At the r2SCAN+rVV10 level, neutral V_Se in Sb8Se3S9 [#2] (Wyckoff position 2i (0.02, 0.2, 0.78), Se-rich limit) shows a unrelaxed formation energy of 2.27 eV and a change of net moment of 0.0 μB.

At the r2SCAN meta-GGA level, Sc2Ir6P [#225] shows a wavelength (dip in reflectance) of 390 nm and a reflectance (dip in reflectance) of 51 %.

At the r2SCAN meta-GGA level, RaPb2BrF5 [#129] shows an electron mass (in the ab plane) of 0.51 m_e and an electron mass (along c) of 0.48 m_e.

According to HSE06 hybrid DFT, Au2SnF8 [#2] has a calculated band gap of 3.11 eV.